| compound | space group | system | functional | electronic heat capacity coefficient γ [mJ/(mol K²)] |
|---|---|---|---|---|
| cubic ZrRuFeSn | F-43m, #216 | - | PBEsol+DMFT | 1.128 |
| NiSi2P3 | Cm | Cm order | PBEsol+DMFT | 5.400 |
| TaNb2Au6 | R-3m | at 4 GPa | PBEsol+DMFT | 6.840 |
| cubic IrRhAl2 | Fm-3m, #225 | (110)-oriented surface, d_slab = 6.3 Å | PBEsol+DMFT | 3.520 |
| tetragonal PdCuAsO | P4/nmm, #129 | (100)-oriented surface, d_slab = 3.9 Å | PBEsol+DMFT | 3.388 |
| Sc5Co4Fe | P4/mmm | - | PBEsol+DMFT | 57.78 |
| tetragonal AlPtNiZn | I-4m2, #119 | - | PBEsol+DMFT | 3.340 |
| tetragonal RuIrNi3Al5 | P4mm, #99 | - | PBEsol+DMFT | 11.68 |